Computed values

SevenNet-0 (machine-learned potential) gives Ta2NbN3 [Cm, No. 8] (under biaxial strain of +1% in the (001) plane) an energy relative to the unstrained structure of 3.555 meV per atom and a mean in-plane stress (negative in compression) of 5.063 GPa.
DFT (r2SCAN) gives LuInF6 [Fm-3m, No. 225] a low-frequency dielectric constant of 5.6.